[DFT-r2SCAN] Bi24V2O41 (space group P222): CBM effective mass = 0.79 m0
[r2SCAN+U] Sr2NiMoO6 (space group I4/m): CBM effective mass = 3.00 m0
[r2SCAN+rVV10] CsAg2YBr6 (space group R3): CBM effective mass = 0.35 m0
[DFT-r2SCAN] Sr2Ca2MgCdP4 (space group Cm), +2% uniaxial deformation along [100], cell otherwise fixed: CBM effective mass = 0.38 m0
[r2SCAN+rVV10] BiSe2 (space group C2/m): CBM effective mass = 0.25 m0
[r2SCAN+rVV10] LaUO2I2 (space group P4mm): CBM effective mass = 1.10 m0
[DFT-r2SCAN] Cs3Au2Br (space group P4/mmm): CBM effective mass = 0.47 m0
[DFT-r2SCAN] SrCu3O4 (space group Pm-3n): CBM effective mass = 1.80 m0